compound; symmetry; theory; remark; result
Co₃ZrB₂; P6/mmm, #191; MACE-MPA-0 (machine-learned potential); -; "unit cell volume 61.70 Å³; number of atoms in the cell 6; volume per atom 10.28 Å³"
PbSi₅; P1̄, #2; DFT (LDA); -; unit-cell volume (12 atoms) 267.1 Å³
VS; Fm3̄m, #225; DFT-PBEsol; not the ground state; "cell volume 111.8 Å³; number of formula units Z 4"
Ni₃CuO₄; Fmmm, #69; DFT-HSE06; -; "conventional cell volume 319.1 Å³; number of formula units Z 4"
Co₁₈Fe₆Na₃SiP₁₄; Cmm2, #35; DFT-r2SCAN; -; unit cell volume (Z = 2) 1021 Å³
Mn₄Cu₃CeO₁₂; Im3̄, #204; DFT-r2SCAN; -; "unit cell volume 387.2 Å³; number of formula units Z 2; volume per atom 9.680 Å³"
PdZr₂Hf; P4mm, #99; DFT-r2SCAN; -; unit-cell volume (Z = 1) 81.88 Å³
Al₂GaSb₃; P3m1, #156; PBE+D3; -; unit-cell volume (Z = 1) 178.1 Å³
TiZrBa₂O₆; Fm3̄m, #225; B3LYP; -; "unit cell volume 560.0 Å³; number of formula units Z 4"
Al₇Cu₃Ni₄; P3m1, #156; DFT-PBEsol; -; volume of the unit cell (Z = 1) 185.2 Å³
NiPd₂Co; R3m, #160; EAM (force field); -; cell volume V (hexagonal axes, Z = 6) 316.4 Å³
Hf₃ON; Fddd, #70; DFT-PBEsol; -; "conventional cell volume 1086 Å³; number of formula units Z 16"
BeCa₂Si₃; P3m1, #156; DFT-r2SCAN; -; cell volume (Z = 1) 119.6 Å³
scheelite-type PbWO4; I41/a; r²SCAN+rVV10; -; "unit cell volume 354.7 Å³; number of formula units Z 4"
HgCd₂STe₂; I4̄m2, #119; PET-OMAD-S+D3(BJ) (machine-learned potential); -; "conventional cell volume 358.0 Å³; number of formula units Z 2; volume per atom 29.84 Å³"
karrooite (MgTi2O5); Cmcm; SevenNet-l3i5 (machine-learned potential); -; unit cell volume (Z = 4) 374.1 Å³
SnHgAg₂Se₂Te₂; Fmm2, #42; DFT-r2SCAN; -; "unit cell volume 993.4 Å³; number of formula units Z 4"
Ni₄CoSi₁₀; R3̄m, #166; DFT-r2SCAN; -; "unit cell volume (hexagonal axes, 45 atoms) 576.1 Å³; volume per atom 12.80 Å³"
Al₅Co₄Ir; P4/mmm, #123; HSEsol; -; conventional cell volume (Z = 1) 113.6 Å³
Sr₅O₄; P3̄m1, #164; DFT-r2SCAN; -; "unit-cell volume (Z = 8) 1462 Å³; volume per atom 20.30 Å³"
Bi₂CuAuO₂S₂; P4̄m2, #115; DFT (LDA); -; "conventional cell volume (Z = 1) 131.0 Å³; volume per atom 16.38 Å³"
Sr2HfTiO6; I4/m; SevenNet-l3i5 (machine-learned potential); -; "cell volume 261.6 Å³; number of formula units Z 2"
Ga₂Ni₂Sr; I4/mmm, #139; DFT-r2SCAN; -; "cell volume 181.8 Å³; number of formula units Z 2; volume per atom 18.18 Å³"
HgSn₂PbS₄; P2/m, #10; DFT-r2SCAN; -; "unit cell volume 192.9 Å³; number of atoms in the cell 8; volume per atom 24.12 Å³"
α-Ti; -; DFT-PBEsol; -; "volume of the conventional unit cell (2 atoms) 33.27 Å³; volume per atom 16.63 Å³"
Ba3FeRu2O9; P63/mmc; DFT-r2SCAN; -; conventional cell volume (Z = 2) 403.2 Å³
La2NiHfO6; R-3; DFT-r2SCAN; not the ground state; volume of the unit cell (hexagonal axes, 30 atoms) 388.2 Å³
CuBaSb; P6̄m2, #187; vdW-DF2; -; "unit-cell volume 96.81 Å³; number of formula units Z 1"
V₂BeBi₂O₉; Cmc2₁, #36; r²SCAN+rVV10; -; "unit cell volume (Z = 4) 677.6 Å³; volume per atom 12.10 Å³"
Zr₃Co₂B₂N₃; I4/mmm, #139; DFT-r2SCAN; -; "unit cell volume 212.0 Å³; number of atoms in the cell 20"
CuAu-ordered GaAlAs₂; -; DFT-PBE; -; unit cell volume (4 atoms) 94.59 Å³
Sn₂SeS; Pm, #6; rev-vdW-DF2; -; "cell volume 102.7 Å³; number of formula units Z 1"